Computed values

Compound	Space group	System	Theory	Result
orthorhombic Y2PtAs2	Ibam	-	r2SCAN meta-GGA	volume per atom 22.8 Å³/atom
Pd8Au	I4/mmm	(100) surface, 12.4 Å film	DFT (PBEsol)	work function 4.93 eV